Crystal; Space group; System; Functional; Result
YGe2; P6/mmm; -; PET-OMat-S (machine-learned potential); softest optical mode frequency at q = 0 (negative if unstable) 70.50 cm-1
MoSi2-type Au2Al; -; -; DFT (PBEsol); softest optical mode frequency at q = 0 (negative if unstable) 91.57 cm-1
In4GaP4Sb; Imm2; at p = 6 GPa; DFT (PBEsol); softest optical mode frequency at q = 0 (negative if unstable) 16.29 cm-1
Pb3GeSn2; P3m1; -; DFT (PBEsol); softest optical mode frequency at q = 0 (negative if unstable) 20.74 cm-1
BaCaBiSbO6; R3; -; DFT (PBEsol); "softest optical mode frequency at q = 0 (negative if unstable) 95.87 cm-1; mean high-frequency relative permittivity 5.301; n_∞ (orientational average) 2.302; birefringence Δn (n_e − n_o) -0.101"
RaBaSe2; R-3m; -; SOGGA; softest optical mode frequency at q = 0 (negative if unstable) 63.76 cm-1
Zr3Pd4As4; I-42m; on the lattice of Zr3Pd4Sb4; DFT (PBEsol); softest optical mode frequency at q = 0 (negative if unstable) 84.23 cm-1
CaSnWO6; P312; -; DFT (r2SCAN); "softest optical mode frequency at q = 0 (negative if unstable) 65.21 cm-1; mean high-frequency relative permittivity 4.073; n_∞ (orientational average) 2.018; birefringence Δn (n_e − n_o) -0.317"